P4/mbm Nb3Si2(100) on F-43m GaN(110) | r2SCAN+rVV10 (remark: this method failed a lab check: work of separation) | work of separation 2.58 J/m²
Fm-3m Ag(110) on Pm-3m CoAl(110) | r2SCAN+rVV10 | work of separation 2.75 J/m² | shortest distance across 2.64 Å | contact potential -0.684 eV
Fm-3m LiF(100) on P3121 BaZnO2(10-10) | r2SCAN+rVV10 | work of separation 0.591 J/m² | shortest distance across 1.96 Å | interface dipole -0.463 eV
cubic RbF(100)/tetragonal MgSiAs2(001) interface | r2SCAN+rVV10 | work of separation 0.144 J/m² | shortest distance across 2.95 Å | interface dipole -0.439 eV
orthorhombic PdSe2(001)/tetragonal BaO2(001) interface | r2SCAN+rVV10 | work of separation 0.40 J/m² | shortest distance across 2.92 Å | interface dipole 0.59 eV
P42/mnm MgF2(101) on R-3m Sr3P2O8(0001) | r2SCAN+rVV10 | work of separation 0.58 J/m² | shortest distance across 2.55 Å | interface dipole 0.54 eV
tetragonal Zn3P2(001)/tetragonal AgIn5Se8(001) interface | r2SCAN+rVV10 | work of separation 0.62 J/m² | shortest distance across 2.48 Å | interface dipole -1.07 eV
cubic Ca3PN(110)/tetragonal HgCdTe2(100) [zincblende (110)] interface | r2SCAN+rVV10 | work of separation 1.12 J/m² | shortest distance across 2.23 Å | interface dipole -2.23 eV
trigonal HfS2(0001)/cubic Mg2Ge(110) interface | r2SCAN+rVV10 | work of separation 0.462 J/m² | shortest distance across 2.61 Å | interface dipole 1.11 eV
F-43m GaAs(110) on Fm-3m BaSe(100) | r2SCAN+rVV10 | work of separation 0.340 J/m² | shortest distance across 2.50 Å | interface dipole 1.14 eV
trigonal Ti3O(0001)/cubic AlSb(111)B interface | r2SCAN+rVV10 (remark: this method failed a lab check: work of separation) | work of separation 3.08 J/m²
cubic NdMg2(100)/cubic Pd3Sn(100) interface | r2SCAN+rVV10 | work of separation 3.40 J/m² | shortest distance across 2.63 Å | contact potential -1.89 eV
I41/amd TiO2(101) on Cmcm MgTi2O5(001) | r2SCAN+rVV10 | work of separation 1.33 J/m² | shortest distance across 1.96 Å | interface dipole 2.22 eV
Cu(001) in contact with VSi-terminated V3Si(001) | r2SCAN+rVV10 | work of separation 3.57 J/m² | work of adhesion (at most twice the metal's surface energy) 3.57 J/m² | contact angle 40 degrees | spacing 1.97 Å
Fm-3m Cs2SnCl6(100) on P4/nmm WO3(001) | r2SCAN+rVV10 | work of separation 0.14 J/m² | shortest distance across 3.08 Å | interface dipole -0.66 eV
rhombohedral GeTe(11-20)/orthorhombic RuSb2(010) interface | r2SCAN+rVV10 | work of separation 1.02 J/m² | shortest distance across 2.68 Å | interface dipole -0.240 eV